Calculated properties

Calculations on Ir6WZr (space group No. 123) with DFT-PBEsol yield a resistivity ρ at 300 K of 9.0 μΩ cm.
With DFT-r2SCAN, we obtain for InSc2Mg (space group No. 225) a resistivity ρ at 300 K of 24.9 μΩ cm.
Calculations on BiHf4AsP2 (space group No. 187) with PBEsol with spin–orbit coupling yield a resistivity ρ at 300 K of 43.0 μΩ cm.
With DFT-r2SCAN, we obtain for Zn3LaGe (space group No. 63) a resistivity ρ at 300 K of 21.0 μΩ cm.
With DFT-r2SCAN, we obtain for Ru2SmB2 (space group No. 70) a resistivity ρ at 300 K of 54.0 μΩ cm.
Calculations on rock-salt TaC (space group Fm-3m) (-1.6% biaxial strain in the (110) plane) with DFT-r2SCAN yield a resistivity ρ at 300 K of 17.4 μΩ cm. Experiment gives unstrained TaC (NaCl type, Fm-3m) a resistivity of 30 μΩ cm.
Calculations on LuCoC2 (space group Amm2) with DFT-r2SCAN yield a resistivity ρ at 300 K of 43.0 μΩ cm.
With DFT-r2SCAN, we obtain for GaMg2 (space group No. 190) a resistivity ρ at 300 K of 31.0 μΩ cm.
Calculations on Al2Ni6Dy3 (space group No. 229) with DFT-r2SCAN yield a resistivity ρ at 300 K of 70.0 μΩ cm.
Calculations on NbHfTi2C4 (space group No. 99) (constrained to the Ti2TaNbC4 lattice) with DFT-r2SCAN yield a resistivity ρ at 300 K of 17.9 μΩ cm.
With DFT-r2SCAN, we obtain for Pt3CaSi (space group No. 107) a resistivity ρ at 300 K of 17.4 μΩ cm.